compound, space group, functional, result
Li2ZnBe2Se4, "I-42m, tetragonal", r2SCANh, cell volume 330.7 Å³; number of formula units Z 2; volume per atom 18.37 Å³
KAg3Li4S4, P-43m, DFT-PBEsol, cell volume (Z = 1) 226.9 Å³
PtCu5Al6, "Pmmm, orthorhombic", DFT-PBEsol, cell volume (12 atoms) 158.3 Å³; volume per atom 13.20 Å³
Ti4CN3, "Pm-3m, cubic", PET-OMAD-S (machine-learned potential), cell volume 75.29 Å³; number of formula units Z 1
Sr3NBi, "Pm-3m, cubic", DFT-r2SCAN, cell volume (5 atoms) 143.1 Å³; volume per atom 28.61 Å³
CrB-type calcium monosilicide, "Cmcm, orthorhombic", DFT-r2SCAN, cell volume (Z = 4) 190.1 Å³
α-Mn2V2O7, P-1, r2SCAN+U, cell volume (Z = 4) 562.3 Å³; volume per atom 12.78 Å³
Fe2Co3Ni2, R3m, DFT-PBEsol, "cell volume (hexagonal axes, Z = 3) 222.7 Å³"